Computed values

| compound | symmetry | method | result |
|---|---|---|---|
| Sr₂AuSn | P2₁/m | DFT-r2SCAN | cell volume V (8 atoms) 259.4 Å³; volume per atom 32.42 Å³ |
| In2Sn2S5 | C2/m | r²SCAN+rVV10 | unit cell volume (18 atoms) 498.8 Å³ |
| HfPtCuIn | P4₂/mmc | DFT-r2SCAN | conventional cell volume (Z = 2) 137.8 Å³ |
| Ca₅OSe₄ | I4/mmm | SevenNet-l3i5 (machine-learned potential) | unit-cell volume 488.5 Å³; number of atoms in the cell 20; volume per atom 24.43 Å³ |
| CuAu₂NbTeSe₃ | Cm | DFT-r2SCAN | unit cell volume 427.8 Å³; number of atoms in the cell 16 |
| In₇P₄As₃ | R3m | DFT-r2SCAN | cell volume V (hexagonal axes) 1130 Å³; number of atoms in the cell 42 |
| Ga₂Al₃P₃As₂ | Imm2 | GFN1-xTB (tight binding) | unit cell volume 439.1 Å³; number of atoms in the cell 20; volume per atom 21.95 Å³ |
| LiScTe2 | R3m | SevenNet-0 (machine-learned potential) | unit cell volume (hexagonal axes, 12 atoms) 409.2 Å³; volume per atom 34.10 Å³ |
| Ru2PtAg | P3m1 | DFT-PBEsol | unit cell volume (12 atoms) 174.1 Å³; volume per atom 14.51 Å³ |
| AgAl₃ | C2/c | DFT-PBEsol | cell volume V 260.9 Å³; number of atoms in the cell 16; volume per atom 16.31 Å³ |
| VPd2Au2 | I4/mmm | DFT-r2SCAN | cell volume V 155.8 Å³; number of formula units Z 2 |
| Nb5Se4 | I4/m | DFT-r2SCAN | cell volume V (Z = 2) 341.3 Å³ |